Simulation summary

At the r2SCAN+rVV10 level, rhombohedral Pt₂PdSb₂ (R3̄m) shows a magnetic moment per atom of 0.00 Bohr magnetons per atom.
At the DFT (r2SCAN) level, orthorhombic Lu₆Ba₄O₁₃ (Iba2) shows a highest polar LO phonon frequency of 746 cm-1.